Computed values

- Co4Al3Si [P4/mmm]: PBEsol current-weighted electron mean free path at 300 K 53 nm, spin polarisation of the current towards the majority spin -45 %
- CoPd [Cmcm]: PBEsol current-weighted electron mean free path at 300 K 51 nm, spin polarisation of the current towards the majority spin 94 %
- Fe13Si3 [Pm-3m]: PBEsol current-weighted electron mean free path at 300 K 4.4 nm, spin polarisation of the current towards the majority spin 21 %
- FeCoRh4Ga2 [P4/mmm]: PBEsol current-weighted electron mean free path at 300 K 47 nm, spin polarisation of the current towards the majority spin 98 %